Calculated properties

| compound | symmetry | method | remark | result |
|---|---|---|---|---|
| tetragonal Zn$_2$SeTe | P4/mmm, No. 123 | PBEsol | - | unit cell volume 82.21 Å³; number of atoms in the cell 4 |
| orthorhombic SnWO$_5$ (tin tungsten oxide) | Pmc2$_1$, No. 26 | r²SCAN+SOC | - | unit cell volume (Z = 2) 220.7 Å³ |
| monoclinic Ir$_2$SOCl$_2$ | Pm, No. 6 | rVV10 | - | unit cell volume 107.3 Å³; number of atoms in the cell 6 |
| AlInGa2As3Sb | Amm2 | HSE06 | - | unit cell volume (16 atoms) 411.7 Å³ |
| ZnAlON | I212121 | r²SCANh | - | unit cell volume 175.8 Å³; number of formula units Z 4 |
| tetragonal intermetallic LuAu$_2$ | I4/mmm, No. 139 | r2SCAN | - | unit cell volume (6 atoms) 118.7 Å³ |
| NiAs-type PtSb | - | PBE | - | unit cell volume (4 atoms) 85.67 Å³; volume per atom 21.42 Å³ |
| LuYS3 | Cmcm | r2SCAN | - | unit cell volume (Z = 4) 439.8 Å³ |
| tetragonal Cr$_2$Ga$_3$Si (chromium gallium silicide) | P4mm, No. 99 | r2SCAN | - | unit cell volume (Z = 1) 91.80 Å³ |
| CaRu2P2 | Fmmm | PBEsol | doubtful: it relaxed to a cell whose proportions differ from the given one's by over 8% | unit cell volume (20 atoms) 313.5 Å³; volume per atom 15.68 Å³ |
| orthorhombic NbNCl | Pmn2$_1$, No. 31 | rev-vdW-DF2 | - | unit cell volume 112.9 Å³; number of formula units Z 2; volume per atom 18.81 Å³ |
| Mg2Ni10As3P | C2 | r2SCAN | - | unit cell volume (32 atoms) 412.6 Å³ |
| tetragonal Ca$_2$AgGaSe$_4$ (calcium silver gallium selenide) | I$\bar{4}$2m, No. 121 | r2SCAN | - | unit cell volume (16 atoms) 479.7 Å³ |
| tetragonal MgAg$_2$SiSe$_4$ | I$\bar{4}$2m, No. 121 | BEEF-vdW | - | unit cell volume (16 atoms) 423.2 Å³ |
| tetragonal LaFeGe$_3$ (lanthanum iron germanide) | I4mm, No. 107 | r²SCAN+rVV10 | - | unit cell volume (10 atoms) 185.6 Å³; volume per atom 18.56 Å³ |
| C14 ScMn$_2$ | P6$_3$/mmc, No. 194 | BEEF-vdW | - | unit cell volume 178.3 Å³; number of formula units Z 4 |